* DyCo4B (space group P6/mmm): r2SCAN energy above hull 47 meV/atom, states at Fermi level 0.56 per eV per atom, unenhanced Sommerfeld coefficient 7.92 mJ/(mol K²), density 9.27 g/cm³, net moment without 4f moments 4.46 μB per formula unit
* Pt1 Ru1 (space group P4/mmm): PBEsol mean linear thermal expansion coefficient at 300 K 7.699 10⁻⁶/K, mean Grüneisen parameter at 300 K 2.543, heat capacity at constant pressure at 300 K 50.28 J/(mol K), entropy at 298.15 K 69.18 J/(mol K)